Calculated properties

InAl3P2As2 in P1, Sb substituting for P (next to 3 Al and 1 In), 1 in 12 | PET-OMat-S (machine-learned potential) | substitution energy 0.9 eV
Sc3Mg2Ru in P4/mmm | DFT-r2SCAN (remark: metallic, and in good metals electrons carry most of the heat) | bulk over shear modulus 1.64 | longitudinal sound speed 5.66 km/s | transverse sound speed 3.28 km/s | mean sound speed 3.64 km/s | Debye temperature 391 K | minimum lattice thermal conductivity 0.89 W/(m K)